First-principles data

- GaK<sub>6</sub>As<sub>3</sub> (P2<sub>1</sub>/m, #11): r2SCAN+rVV10 energy above hull 0.0 meV/atom, cohesive energy 2.36 eV/atom, density 2.89 g/cm³
- NiIrSbO6 (P42nm): r2SCAN+U energy above hull 34 meV/atom, density 7.97 g/cm³, formation energy with spin-orbit coupling -1.309 eV/atom
- Ac<sub>2</sub>N<sub>2</sub>Te (C2/c, #15): r2SCAN energy above hull 42 meV/atom, cohesive energy 5.22 eV/atom, density 8.38 g/cm³, formation energy with spin-orbit coupling -1.430 eV/atom
- HfMnMg<sub>2</sub>O<sub>6</sub> (R3, #146): r2SCAN+U energy above hull 83 meV/atom, density 6.02 g/cm³, formation energy with spin-orbit coupling -2.905 eV/atom